Simulation summary

β′-MoO$_3$, nickel at the molybdenum position (site 1 of 2), 1 in 8
functional: TASK
total magnetization of the cell: 2 μ_B
maximum spin magnetic moment on a single atom: 0.915 μ_B